Crystal; Space group; Theory; Result
hexagonal In2Mg3Ca3; P-62m; r2SCAN; "unit cell volume 235.0 Å³; number of formula units Z 1; volume per atom 29.37 Å³"
monoclinic GaCuMg4; C2/c; PBEsol; "unit cell volume 460.6 Å³; number of formula units Z 4"
rhombohedral In5NAs3Sb; R3m; BEEF-vdW; unit cell volume (hexagonal axes, Z = 3) 859.3 Å³
tetragonal Ag2CeLaSb4; P4mm; r²SCAN+rVV10; "unit cell volume 207.0 Å³; number of formula units Z 1"
rhombohedral InRbC2O6; R-3; mBEEF; "unit cell volume (hexagonal axes, 30 atoms) 430.3 Å³; volume per atom 14.34 Å³"
TaRu6In5; Cmmm; r2SCAN; "unit cell volume 389.3 Å³; number of atoms in the cell 24; volume per atom 16.22 Å³"
VSi; Cmmm; PBE; unit cell volume (Z = 2) 52.33 Å³
monoclinic ReCa2NaO6; P2_1/c; r2SCAN; unit cell volume (20 atoms) 248.6 Å³
orthorhombic Ca3SeTe2; Immm; r²SCAN+rVV10+SOC; unit cell volume (Z = 2) 358.5 Å³
orthorhombic SnGe2O6; C222; SevenNet-0 (machine-learned potential); unit cell volume (Z = 2) 335.8 Å³
rhombohedral AlIn3O6; R3; MACE-MPA-0 (machine-learned potential); "unit cell volume (hexagonal axes) 357.0 Å³; number of formula units Z 3"
Ca3As4; Fdd2; r²SCAN+rVV10; "unit cell volume 1365 Å³; number of formula units Z 8"